Simulation summary

compound, space group, method, "computed smallest direct band-gap energy Eg,dir [eV]"
Ge2 Sb1 Te2, R3m, HSE06, 0.67
Cl6 Nb1 Tl1, C2/c, PBE, 2.13
CsAsO3, C2221, HSE06, 5.61
F6 K1 Mn1 Rb1, F-43m, r2SCAN+U, 4.10